Calculated properties

Crystal & Space group & Functional & Remark & Result \\
\hline
Ga$_2$Cu$_4$Sr & I4/mcm, tetragonal & r²SCAN & - & formation energy relative to the convex hull 30 meV/atom; E$_{coh}$ 3.52 eV atom⁻¹; density of states at the Fermi level 0.39 per eV per atom; bare Sommerfeld coefficient 6.51 mJ/(mol K²); ρ 7.06 g/cm3 \\
Mg2Pt2In & C2/c & r²SCAN & - & formation energy relative to the convex hull 86 meV/atom; E$_{coh}$ 4.13 eV atom⁻¹; density of states at the Fermi level 0.26 per eV per atom; bare Sommerfeld coefficient 3.00 mJ/(mol K²); ρ 9.92 g/cm3; energy of formation including the spin-orbit interaction -0.667 eV atom⁻¹ \\
Cu$_6$CaGe$_2$ & P4/mmm, tetragonal & r²SCAN & - & formation energy relative to the convex hull 48 meV/atom; E$_{coh}$ 3.87 eV atom⁻¹; density of states at the Fermi level 0.28 per eV per atom; bare Sommerfeld coefficient 5.85 mJ/(mol K²); ρ 7.10 g/cm3 \\
BiLa$_4$Se$_3$ & I4/mmm, tetragonal & r2SCAN+rVV10 & - & formation energy relative to the convex hull 44 meV/atom; E$_{coh}$ 5.43 eV atom⁻¹; density of states at the Fermi level 0.56 per eV per atom; bare Sommerfeld coefficient 10.48 mJ/(mol K²); ρ 6.86 g/cm3; energy of formation including the spin-orbit interaction -1.985 eV atom⁻¹ \\
ZnAg$_3$Sr & P6$_3$/mmc, hexagonal & r²SCAN & - & formation energy relative to the convex hull 84 meV/atom; E$_{coh}$ 2.52 eV atom⁻¹; density of states at the Fermi level 0.38 per eV per atom; bare Sommerfeld coefficient 4.50 mJ/(mol K²); ρ 7.19 g/cm3 \\
Zn$_4$VNb & F-43m, cubic & r²SCAN & - & formation energy relative to the convex hull 60 meV/atom; E$_{coh}$ 2.95 eV atom⁻¹; density of states at the Fermi level 0.80 per eV per atom; bare Sommerfeld coefficient 11.22 mJ/(mol K²); ρ 7.87 g/cm3 \\
La2PdPt4As3 & P-4m2 & r²SCAN & - & formation energy relative to the convex hull 115 meV/atom; E$_{coh}$ 5.27 eV atom⁻¹; density of states at the Fermi level 0.50 per eV per atom; bare Sommerfeld coefficient 11.7 mJ/(mol K²); ρ 11.7 g/cm3; energy of formation including the spin-orbit interaction -0.919 eV atom⁻¹ \\
Pb$_7$Tl$_2$ & P-31m, trigonal & r²SCAN & - & formation energy relative to the convex hull 5 meV/atom; E$_{coh}$ 2.66 eV atom⁻¹; density of states at the Fermi level 0.45 per eV per atom; bare Sommerfeld coefficient 9.54 mJ/(mol K²); ρ 11.08 g/cm3; energy of formation including the spin-orbit interaction -0.007 eV atom⁻¹ \\
IrRh$_3$ & I4/mmm, tetragonal & r²SCAN & - & formation energy relative to the convex hull 3 meV/atom; E$_{coh}$ 5.88 eV atom⁻¹; density of states at the Fermi level 1.10 per eV per atom; bare Sommerfeld coefficient 10.36 mJ/(mol K²); ρ 15.05 g/cm3; energy of formation including the spin-orbit interaction -0.026 eV atom⁻¹ \\
NiPd4 & R-3m & r²SCAN & - & formation energy relative to the convex hull 7 meV/atom; E$_{coh}$ 4.22 eV atom⁻¹; density of states at the Fermi level 0.79 per eV per atom; bare Sommerfeld coefficient 9.30 mJ/(mol K²); ρ 11.28 g/cm3 \\
W$_2$Hf$_2$C$_3$ & C2/m, monoclinic & r²SCAN & - & formation energy relative to the convex hull 87 meV/atom; E$_{coh}$ 7.94 eV atom⁻¹; density of states at the Fermi level 0.37 per eV per atom; bare Sommerfeld coefficient 6.02 mJ/(mol K²); ρ 14.14 g/cm3; energy of formation including the spin-orbit interaction -0.577 eV atom⁻¹ \\
GaZn$_3$Zr$_3$ & Imm2, orthorhombic & r²SCAN & - & formation energy relative to the convex hull 73 meV/atom; E$_{coh}$ 3.86 eV atom⁻¹; density of states at the Fermi level 0.66 per eV per atom; bare Sommerfeld coefficient 10.92 mJ/(mol K²); ρ 7.05 g/cm3 \\
RhCa$_3$N$_3$ & Cmcm, orthorhombic & r²SCAN & - & formation energy relative to the convex hull 11 meV/atom; E$_{coh}$ 4.51 eV atom⁻¹; density of states at the Fermi level 0.39 per eV per atom; bare Sommerfeld coefficient 6.44 mJ/(mol K²); ρ 4.05 g/cm3 \\
CuRh$_2$Zr$_3$ & Cmmm, orthorhombic & r²SCAN & - & formation energy relative to the convex hull 57 meV/atom; E$_{coh}$ 5.90 eV atom⁻¹; density of states at the Fermi level 0.73 per eV per atom; bare Sommerfeld coefficient 10.26 mJ/(mol K²); ρ 8.57 g/cm3 \\
Au1 Bi2 Pr1 & P4/nmm & r2SCAN+rVV10 & 4f levels left out & formation energy relative to the convex hull 52 meV/atom; density of states at the Fermi level 0.34 per eV per atom; bare Sommerfeld coefficient 3.20 mJ/(mol K²); ρ 11.59 g/cm3; energy of formation including the spin-orbit interaction -0.654 eV atom⁻¹ \\
Ti2Ta3W2 & C2/m & r²SCAN & - & formation energy relative to the convex hull 69 meV/atom; E$_{coh}$ 7.02 eV atom⁻¹; density of states at the Fermi level 1.15 per eV per atom; bare Sommerfeld coefficient 18.97 mJ/(mol K²); ρ 14.02 g/cm3; energy of formation including the spin-orbit interaction 0.005 eV atom⁻¹ \\